SrRh2Zn2B in P4/mmm by DFT (r2SCAN) (remark: metallic, and in good metals electrons carry most of the heat) => K/μ 1.62, compressional wave velocity 5.25 km s⁻¹, speed of sound (transverse waves) 3.06 km s⁻¹, Debye sound velocity vD 3.39 km s⁻¹, T_Debye 396 K, glass limit of κ_lat 0.97 W/m-K
C15H9F5N2O in P-1 by r²SCAN+rVV10 => zz component of the O electric-field-gradient tensor in its principal axis system 16.8 ×10²¹ V/m², η of the EFG at O 0.62, absolute value of the nuclear quadrupole coupling constant of oxygen 10.4 MHz, highest zero-field quadrupole resonance frequency of the O nuclei 2.94 MHz
La2Zn2GeSn in P-6m2 by hybrid DFT (HSE06) (remark: doubtful: it includes the strain energy of another functional's geometry) => formation energy per atom -0.74 eV/atom
Sc2RhIn in Fm-3m, (110) surface by DFT (r2SCAN) => E_vac − EF 3.83 eV
CuGePS in R3m, +3.38% shear deformation between [1-100] and [11-20] by DFT (PBEsol) => minimum optical phonon frequency ω_min at the Γ point (imaginary modes negative) 71.53 cm^-1
Se4O9 in R-3 by MACE-MPA-0+D3(BJ) (machine-learned potential) => elastic stiffness c44 13.74 GPa, highest Gamma-point phonon wavenumber of the calculated cell 750.8 cm^-1, ν_VRH 0.245
Rb2Na2BaBi2 in R-3m by r²SCAN+rVV10 => number of electrons in occupied 4p states per Rb atom 6.0, occupied Rb 4p band centre relative to the VBM -12.47 eV, number of electrons in occupied 5p states per Ba atom 6.0, occupied Ba 5p band centre relative to the VBM -13.84 eV, number of electrons in occupied 6s states per Bi atom 1.8, occupied Bi 6s band centre relative to the VBM -9.39 eV
V2Ni3Si in P63/mmc by r²SCAN with spin–orbit coupling => spin magnetization 0.64 T
Hf2Pt2GaSb in I-42d by DFT (r2SCAN) => bulk modulus B0 153 GPa
MnSb4 in C2/m by r²SCAN+rVV10 => plasma frequency 3.04 eV, root-mean-square Fermi velocity 5.06 ×10⁵ m/s, λ × ρ0 28.2 ×10⁻¹⁶ Ω m², min. plasma freq. 2.58 eV, maximum plasma energy ħω_p 3.34 eV, best-axis ρλ 22.8 ×10⁻¹⁶ Ω m²
Heusler YPd2In, V_Y⁰ defect, yttrium chemical potential at its upper limit by DFT (r2SCAN) => ΔEf 2.64 eV
BaSmCuTeSe2 in Cmcm by hybrid DFT (HSE06) (remark: 4f levels left out) => calculated minimum direct band gap 1.63 eV, calculated band gap including spin-orbit coupling 1.32 eV, calculated minimum vertical band gap in the presence of SOC 1.52 eV